Calculated properties

formula & space group & case & method & remark & result \\
\hline
AuLaTe2 & Pm & - & r2SCAN+rVV10 shifted to the HSE06 gap & - & calculated absorption onset energy minus bandgap 0.41 eV; photon energy hν at the 10 per micron onset of direct absorption 1.80 eV; 589 nm absorption coefficient due to k-conserving transitions 24 per μm; ideal solar cell efficiency for a 0.5 μm thick absorber with direct absorption only 11.0 % \\
ordered Hf0.5Ti0.5MoN & Pm & neutral Mo vacancy (site 1 of 2), 24-atom cell & DFT (r2SCAN) & doubtful: the average over energy may be far from the value at the Fermi level itself, and can even change the other way & density of states N(E) averaged over approximately EF ± 0.4 eV 0.460 states/eV per atom \\
N8TaTi4Zr & Amm2 & - & DFT (r2SCAN) & - & average volume per atom 10.2 Å^3/atom \\
Lu2Ir2O7 & Fd-3m & - & hybrid DFT (HSE06) & - & calculated VBM–CBM gap 0.00 eV \\
BiBr6Cs2In & P21/c & - & r2SCAN+rVV10 & - & mean net atomic charge of Cs from Bader analysis 0.87 e; mean net atomic charge of Bi from Bader analysis 1.46 e; mean net atomic charge of In from Bader analysis 0.79 e; mean net atomic charge of Br from Bader analysis -0.66 e \\
ordered Ba0.8Sr0.2F2 & I4/m & - & DFT (r2SCAN) & - & Bader volume averaged over Ba sites 24.0 Å3; Bader volume averaged over Sr sites 17.1 Å3; Bader volume averaged over F sites 16.4 Å3 \\
S6SnZn4 & C222 & - & HSEsol & - & net magnetic moment μ 0.00 Bohr magnetons per atom \\
titanium sesquioxide (Ti2O3) & P-1 & - & r2SCAN+U & - & Ti 3d orbital occupancy per atom 2.1; VBM-referenced center of mass of the occupied Ti 3d partial DOS -3.70 eV; O 2p orbital occupancy per atom 5.0; VBM-referenced center of mass of the occupied O 2p partial DOS -5.36 eV \\
strontium magnesium pyrophosphate (SrMgP2O7) & P21/c & - & DFT (r2SCAN) & - & rms atomic displacement of strontium per Cartesian direction at 298 K 0.089 angstrom; rms atomic displacement of magnesium per Cartesian direction at 298 K 0.083 angstrom; rms atomic displacement of phosphorus per Cartesian direction at 298 K 0.072 angstrom; rms atomic displacement of oxygen per Cartesian direction at 298 K 0.097 angstrom \\
AgCd2O6W & C2/m & - & DFT (r2SCAN) & - & energy above the convex hull 82 meV/atom; cohesive energy per atom 4.45 eV atom⁻¹; mass density 7.79 g/cc; SOC-corrected formation energy -1.441 eV atom⁻¹ \\
LiAsF6 & R-3 & Mg on Li's site & r2SCAN with HSE06 band edges & further charges may be stable & number of singly occupied orbitals in the +1 charge state 0.00; number of singly occupied orbitals in the 0 charge state 1 \\
FeH6MgRb2 & P-3m1 & at 300 K & DFT (r2SCAN) & - & lattice thermal conductivity along the a axis 2.6 W/m-K; b-direction phonon thermal conductivity kph 2.6 W/m-K; phonon thermal conductivity parallel to c 18 W/m-K \\
MgS(100) (Fm-3m)/Cu2ZnSnSe4(001) (I-4) stack & - & - & r2SCAN+rVV10 & - & interface separation energy 0.45 J m-2; shortest interatomic distance across the interface 2.39 angstrom; interface dipole potential step ΔV -0.59 eV \\
Sr2YFe3O8 & P4/mmm & - & r2SCAN+U & - & effective hole mass parallel to the ab plane 0.45 m₀ \\
ordered Fr4HgAs0.5P1.5 & Pm & - & hybrid DFT (HSE06) & - & alloy formation enthalpy from the R-3m parent compounds Fr4HgP2 and Fr4HgAs2 0.519 meV/atom \\
GaMoNi14 & P4/mmm & - & r2SCAN with spin–orbit coupling & - & orbital moment μL of Mo for spins parallel to the c axis -0.002 Bohr magnetons; orbital moment per Mo atom (M ∥ a) -0.005 Bohr magnetons \\
CaZnSiGeN4 & I-4 & - & DFT-PBEsol & - & low-frequency dielectric constant 11.8 \\
CoPt3Cu2 & Cmmm & - & DFT (r2SCAN) & - & electronic density of states N(EF) with SO coupling 0.49 per eV per atom; cohesive energy including spin-orbit coupling 4.79 eV atom⁻¹ \\
neptunite (K0.5NaLi0.5FeTiSi4O12) & - & - & r2SCAN+U shifted to the HSE06 gap & - & calculated absorption onset energy minus bandgap 0.16 eV; photon energy hν at the 10 per micron onset of direct absorption 3.29 eV; 589 nm absorption coefficient due to k-conserving transitions 0.00 per μm; ideal solar cell efficiency for a 0.5 μm thick absorber with direct absorption only 4.5 % \\
diamond (carbon) & - & Ge-Sn pair (Ge_C–Sn_C) & hybrid DFT (HSE06) & Ge_C–Sn_C(+2) may not be converged & pairing energy (Ge_C[0] + Sn_C[0] + 2 h⁺ → (Ge_C-Sn_C)[2+], positive = bound) -1.77 eV \\
Cu(111)/Ti-terminated tetragonal perovskite-type PbTiO3(100) interface & - & - & r2SCAN+rVV10 & this method failed a lab check: a work of adhesion's change between two substrates & work of interfacial separation per unit area 1.12 J m-2; adhesion energy Wad (capped at twice the metal's surface energy) 1.12 J m-2; equilibrium contact angle 113 deg \\
Ca2ScPt4Ge3 & P-4m2 & - & DFT (r2SCAN) & - & real permittivity ε′ at 633 nm 1.2; optical dielectric constant (imaginary part, 633 nm) 9.4 \\
amorphous Ge30Te57Se13 & - & - & r2SCAN with HSE06's shift & a learned potential made the glass; this method failed a lab check: Tauc gap, between like materials & calculated Tauc gap 0.534 eV \\
TaPt2S3Se3 & Cm & +3.6% biaxial strain in the (100) plane & r2SCAN+D3(BJ) & - & average volume per atom 21.2 Å^3/atom \\
C30H30N6O4 & P-1 & - & r2SCAN+rVV10 & - & density-of-states mass of conduction electrons 7.8 m₀; Nc at room temperature 5.5e+20 cm⁻³; energy separation to the next conduction band 2.26 eV; hole mass 5.1 m₀; density of states effective mass of holes 4.7 m₀; VB effective density of states at room temperature 2.6e+20 cm⁻³ \\
1L MoSe2 contacted by Pb(100) & - & - & r2SCAN+rVV10 with HSE06 band edges & this method failed a lab check: a barrier's change between two contacts, against spectra & n-type Schottky barrier 0.512 eV; p-type Schottky barrier 1.29 eV \\
AuPd3Sn & Cmcm & - & DFT (r2SCAN) & - & Pd-4d N(EF) per eV per Pd atom 0.30; Au-5d N(EF) per eV per Au atom 0.098; Sn-5s N(EF) per eV per Sn atom 0.088; Sn-5p N(EF) per eV per Sn atom 0.38 \\
C8H6BrN & P-1 & - & r2SCAN+rVV10 shifted to the HSE06 gap & - & RI (long-wavelength limit) 1.82; high-frequency dielectric constant ε∞ 3.31; 589 nm refractive index 1.88; zero-frequency electronic birefringence Δn(0) 0.508; birefringence at 589 nm 0.577; Abbe number 20 \\
Ba3ClGaS4 & Pnma & - & r2SCAN and r2SCAN+rVV10 & - & highest polar longitudinal optical phonon frequency 414 cm⁻¹ \\
Co2CrW & P4/mmm & - & DFT (r2SCAN) & - & principal component of the electric field gradient at the cobalt site -1.14 ×10²¹ V/m²; EFG asymmetry parameter η at the Co site 0.07; magnitude of the Co quadrupole coupling constant 11.6 MHz; highest ν_NQR(Co) 2.48 MHz \\
GdTa6Cl18 & R-3 & - & r2SCAN+rVV10 & - & density-of-states mass of conduction electrons 9.5 m₀; Nc at room temperature 7.3e+20 cm⁻³; splitting between the lowest CB and the next like-spin CB 1.02 eV; energy of the opposite-spin conduction band minimum above the CBM 1.19 eV; hole mass 13 m₀; density of states effective mass of holes 3.9 m₀ \\
MgCeNi2P2 & P-3m1 & - & hybrid DFT (HSE06) & - & heat of formation -1.05 eV atom⁻¹ \\